Calculated properties

| Formula | Space group | Functional | Result |
|---|---|---|---|
| cubic AlAs | - | DFT-PBEsol | unit cell volume 183.4 Å³; number of atoms in the cell 8 |
| Cr3FeZn2O8 | R-3m, No. 166 | r²SCAN+U | unit cell volume (hexagonal axes) 438.1 Å³; number of atoms in the cell 42 |
| ordered TiSe0.75Te1.25 | Pm, No. 6 | PBE+D3(BJ) | unit cell volume (12 atoms) 288.4 Å³; volume per atom 24.03 Å³ |
| ordered Ba0.5Sr0.5TiO3 | Amm2, No. 38 | DFT-PBEsol | cell volume V (20 atoms) 244.9 Å³ |